Co<sub>3</sub>InN in Pm-3m, cubic was studied in PBEsol, where its volume of the conventional unit cell equals 54.48 Å³ and its number of formula units Z equals 1.
MoS<sub>3</sub>SeW in Pmc2<sub>1</sub>, orthorhombic was studied in rVV10, where its unit cell volume (12 atoms) equals 231.6 Å³.
Within LDA, CrO<sub>12</sub>W<sub>3</sub> in Cm, monoclinic is found to have a volume of the unit cell (32 atoms) of 424.1 Å³ and a volume per atom of 13.25 Å³.
Within PET-MAD-S 1.6 (machine-learned potential), Al<sub>3</sub>BN<sub>6</sub>Sc<sub>2</sub> in Cm, monoclinic is found to have a conventional cell volume (Z = 2) of 258.0 Å³.
LaYO3 in P-3m1 was studied in MACE-MPA-0 (machine-learned potential), where its cell volume V equals 152.2 Å³ and its number of formula units Z equals 2.
C<sub>2</sub>N<sub>2</sub>Nb<sub>3</sub>Ti in I4/mmm, tetragonal was studied in PET-OMat-S (machine-learned potential), where its conventional cell volume (16 atoms) equals 174.9 Å³.
Within PET-OMat-S (machine-learned potential), Cd<sub>6</sub>SrZn<sub>4</sub> in P-6m2, hexagonal is found to have a volume of the unit cell of 242.2 Å³ and a number of atoms in the cell of 11.
AlCa<sub>3</sub>CdMg in I4/mmm, tetragonal was studied in LDA, where its conventional cell volume (Z = 4) equals 616.1 Å³ and its volume per atom equals 25.67 Å³.
Within HSE06, K2InF5 in P4/mmm is found to have a unit-cell volume (Z = 1) of 162.6 Å³ and a volume per atom of 20.32 Å³.
AsLaMoN in P4/nmm, tetragonal was studied in HSE06, where its volume of the unit cell (Z = 2) equals 141.1 Å³.
Within r2SCAN, anhydrous calcium sulfate (CaSO<sub>4</sub>) in I4<sub>1</sub>/amd, tetragonal is found to have a volume of the unit cell (24 atoms) of 296.6 Å³.
SSc<sub>2</sub>Se in P6<sub>3</sub>/mmc, hexagonal was studied in PBEsol, where its unit-cell volume equals 145.9 Å³ and its number of formula units Z equals 2.
Within PET-MAD-S 1.6 (machine-learned potential), Br<sub>6</sub>CsK<sub>4</sub>Rb in C2/m, monoclinic is found to have a cell volume V (24 atoms) of 934.8 Å³ and a volume per atom of 38.95 Å³.
Within PBEsol, LaCeNiCu2 in Cmcm is found to have a conventional cell volume of 394.4 Å³, a number of atoms in the cell of 20 and a volume per atom of 19.72 Å³.
Cs<sub>2</sub>F<sub>6</sub>NaZn in Fm-3m, cubic was studied in HSE06, where its conventional cell volume equals 683.2 Å³ and its number of formula units Z equals 4.
Within PBE, LiAg3O2 in R-3m is found to have a volume of the conventional unit cell (hexagonal axes, 18 atoms) of 301.2 Å³.